Calculated properties

Ag1 W5 (Cmmm) (under biaxial strain of +2% in the (001) plane) was studied in PBEsol, where its lowest Γ-point phonon frequency excluding acoustic modes (imaginary reported as negative) equals -68.75 cm⁻¹.
Within PBEsol, Ag2 Li1 Na1 Se2 (P-3m1) is found to have a lowest Γ-point phonon frequency excluding acoustic modes (imaginary reported as negative) of 35.37 cm⁻¹.